Compound  Symmetry  Functional  Result
Rb2BaPbBr6  P2_1/c  r2SCAN+rVV10  calculated least direct gap 4.29 eV; calculated band gap with spin-orbit coupling 3.43 eV
Fr2RbYF6  Fm-3m  HSE  calculated least direct gap 8.10 eV; calculated band gap with spin-orbit coupling 7.99 eV; calculated least direct gap with spin-orbit coupling 7.99 eV